First-principles data

Y2ZnSe (space group R-3m) by DFT (r2SCAN) → ratio of absorption cross-section to particle volume for a small sphere suspended in water at wavelengths of 400 to 700 nm 25 μm²/μm³, ratio of absorption cross-section to particle volume for a small sphere suspended in water at wavelengths of 700 to 1350 nm 9.8 μm²/μm³
Ba2PaZrO6 (space group P4/mmm) by DFT (r2SCAN) → ratio of absorption cross-section to particle volume for a small sphere suspended in water at wavelengths of 400 to 700 nm 1.2 μm²/μm³, ratio of absorption cross-section to particle volume for a small sphere suspended in water at wavelengths of 700 to 1350 nm 1.8 μm²/μm³
ZrFe4B4 (space group P42/nmc) by DFT (r2SCAN) → ratio of absorption cross-section to particle volume for a small sphere suspended in water at wavelengths of 400 to 700 nm 13 μm²/μm³, ratio of absorption cross-section to particle volume for a small sphere suspended in water at wavelengths of 700 to 1350 nm 3.9 μm²/μm³
Y8AgGe3Te4 (space group R-3m) by r²SCAN+rVV10 → ratio of absorption cross-section to particle volume for a small sphere suspended in water at wavelengths of 400 to 700 nm 15 μm²/μm³, ratio of absorption cross-section to particle volume for a small sphere suspended in water at wavelengths of 700 to 1350 nm 7.5 μm²/μm³